Calculations on amorphous SiO₂–Al₂O₃–B₂O₃–ZnO (57.9 mol% SiO₂, 16.4 mol% Al₂O₃, 15.1 mol% B₂O₃, 10.5 mol% ZnO) with r²SCAN+rVV10 (remark: a learned potential made the glass) yield a density of 2.518 g/cm³, a Young's modulus of 65.560 GPa, a mean coordination of the cations of 3.840, a mean bond length of 1.652 Å and a formation energy of -2.801 eV/atom.

With DFT-PBEsol, we obtain for NaCd2AlTe4 [I-42m] a density of 4.787 g/cm³, a mean distance to the nearest neighbour of 2.718 Å, a lattice constant a of 6.724 Å, a lattice constant c of 12.05 Å and a mean distance from the Na site to its 4 nearest neighbours of 2.996 Å.

Calculations on GaNi₆Ta [P4/mmm] with DFT-r2SCAN yield a density of 10.88 g/cm³, a mean distance to the nearest neighbour of 2.520 Å, a lattice constant a of 3.599 Å, a lattice constant c of 7.108 Å and a mean distance from the Ga site to its 12 nearest neighbours of 2.523 Å.

With r²SCAN+rVV10, we obtain for amorphous Te₅₄Ga₂₆Sb₂₀ (remark: a learned potential made the glass) a density of 5.541 g/cm³, a Young's modulus of 27.288 GPa, a mean coordination of 3.040, a mean bond length of 2.736 Å and a formation energy of -0.178 eV/atom.

Calculations on Sr₆O₁₄ [P-1] with DFT-r2SCAN yield a density of 4.24 g/cm³, an energy above competing phases of 51 meV/atom and a cohesive energy of 4.37 eV/atom.

With DFT-r2SCAN, we obtain for ordered Hf₀.₅Zr₀.₅CuGa [P-6m2] a density of 9.11 g/cm³, an energy above competing phases of -2 meV/atom, a cohesive energy of 4.74 eV/atom and a states at Fermi level of 0.23 per eV per atom.

Calculations on Ti₂Si₂O₇ [C2/m] with r²SCAN+U+rVV10 yield a density of 3.63 g/cm³ and an energy above competing phases of -5 meV/atom.

Calculations on Zn₂CuLaGe [Imm2] with DFT-r2SCAN yield a density of 7.213 g/cm³, a mean distance to the nearest neighbour of 2.643 Å, a lattice constant a of 4.206 Å, a lattice constant b of 4.259 Å, a lattice constant c of 10.43 Å and a mean distance from Ge to its 5 nearest neighbours of 2.520 Å.

Calculations on Al₃CoSc₃Si₂ [P-62m] with DFT-r2SCAN yield a density of 3.720 g/cm³, a mean distance to the nearest neighbour of 2.574 Å, a lattice constant a of 6.562 Å, a lattice constant c of 3.961 Å and a mean distance from the Si site to its 9 nearest neighbours of 2.730 Å.

With DFT-r2SCAN, we obtain for MoZr₂C₃ [P-3m1] a density of 7.24 g/cm³, a cohesive energy of 7.30 eV/atom and a states at Fermi level of 0.242 per eV per atom.

With DFT-r2SCAN, we obtain for MnTiH [P4/nmm] a density of 5.17 g/cm³, a cohesive energy of 3.72 eV/atom and a states at Fermi level of 0.49 per eV per atom.

Calculations on Fe₃Tl₂CsO₆ [P2₁] with r²SCAN+rVV10 yield a density of 6.02 g/cm³, an energy above competing phases of 56 meV/atom and a cohesive energy of 4.59 eV/atom.

Calculations on PdPt8 [I4/mmm] with DFT-r2SCAN yield a density of 20.2 g/cm³.

With r²SCAN+rVV10, we obtain for YNbO3 [P21] (no spin) a density of 6.08 g/cm³ and a cohesive energy of 7.28 eV/atom.

With DFT-r2SCAN, we obtain for Ag4Cd4Ga3AlTe6Se6 [P1] a density of 5.63 g/cm³, an energy above competing phases of 35 meV/atom and a cohesive energy of 2.88 eV/atom.

With rev-vdW-DF2, we obtain for Bi₂InRh₃ [P6₃/mcm] a density of 11.03 g/cm³, an energy above competing phases of 124 meV/atom and a states at Fermi level of 0.41 per eV per atom.

With DFT-r2SCAN, we obtain for AlPtSi [F-43m] a density of 8.53 g/cm³, an energy above competing phases of -31 meV/atom, a cohesive energy of 5.44 eV/atom and a states at Fermi level of 0.30 per eV per atom.

With DFT-r2SCAN, we obtain for ScMnMg₃N₄ [P2/c] a density of 3.54 g/cm³, an energy above competing phases of 86 meV/atom and a cohesive energy of 4.57 eV/atom.

With DFT-r2SCAN, we obtain for Cs₂SiB₄O₉ [C2] a density of 3.51 g/cm³, an energy above competing phases of -10 meV/atom and a cohesive energy of 6.19 eV/atom.

Calculations on Co₅₅Fe₂₄B₂₁ glass with DFT-r2SCAN (remark: a learned potential made the glass) yield a density of 8.027 g/cm³, a mean coordination of 12.245, a mean bond length of 2.419 Å and a formation energy of 0.000 eV/atom.

With DFT-r2SCAN, we obtain for Ge2SiO6 [P42/mnm] a density of 5.66 g/cm³, an energy above competing phases of 62 meV/atom and a cohesive energy of 5.43 eV/atom.

Calculations on amorphous SiO₂–Al₂O₃–La₂O₃–Y₂O₃ (52.9 mol% SiO₂, 19.9 mol% Al₂O₃, 14.7 mol% La₂O₃, 12.5 mol% Y₂O₃) with a learned potential yield a density of 3.903 g/cm³, a number density of 72.273 atoms/nm³ and a mean coordination of the cations of 5.142.

Calculations on ScZr2B2N2 [R-3m] with optB86b-vdW yield a density of 5.96 g/cm³, an energy above competing phases of 15 meV/atom and a states at Fermi level of 0.17 per eV per atom.

With r²SCAN+rVV10, we obtain for AuCs₃Ge₄ [Pmmn] a density of 5.18 g/cm³, an energy above competing phases of -48 meV/atom and a cohesive energy of 3.14 eV/atom.

With r²SCAN+rVV10, we obtain for InScBaTe₄ [I-4] a density of 5.04 g/cm³, an energy above competing phases of 156 meV/atom and a cohesive energy of 3.89 eV/atom.

With r²SCAN+rVV10, we obtain for amorphous Si₀.₉₅Al₀.₀₅O₁.₀₅N₀.₆₂ (remark: a learned potential made the glass) a density of 2.52 g/cm³.

With DFT-r2SCAN, we obtain for ordered Ge₀.₂Sn₀.₈S₀.₄Te₀.₆ [I4/mmm] a density of 5.848 g/cm³, a mean distance to the nearest neighbour of 2.967 Å, a lattice constant a of 4.303 Å, a lattice constant c of 30.50 Å and a mean distance from the Ge site to its 6 nearest neighbours of 2.992 Å.

With r²SCAN+rVV10, we obtain for amorphous SnO₂–ZnO–GeO₂ (52 mol% SnO₂, 28 mol% ZnO, 20 mol% GeO₂) (remark: a learned potential made the glass) a density of 5.956 g/cm³, a Young's modulus of 108.566 GPa, a mean coordination of the cations of 5.228, a mean bond length of 2.006 Å and a formation energy of -1.707 eV/atom.

With r²SCAN+rVV10, we obtain for amorphous Al₀.₆₈Mg₀.₂₃B₀.₀₉O₁.₂₁N₀.₁₂ (remark: a learned potential made the glass) a density of 2.96 g/cm³.

Calculations on alpha-Sn₂Pd with DFT (LDA) yield a density of 9.14 g/cm³, an energy above competing phases of -16 meV/atom and a states at Fermi level of 0.36 per eV per atom.

With DFT-r2SCAN, we obtain for Ir₁₀VTa [Imm2] a density of 20.68 g/cm³, a mean distance to the nearest neighbour of 2.681 Å, a lattice constant a of 8.267 Å, a lattice constant b of 8.762 Å, a lattice constant c of 4.776 Å and a mean distance from the Ta site to its 12 nearest neighbours of 2.755 Å.

With r²SCAN+rVV10, we obtain for CsAsSe₃ [P2₁] a density of 4.44 g/cm³, an energy above competing phases of -8 meV/atom and a cohesive energy of 3.00 eV/atom.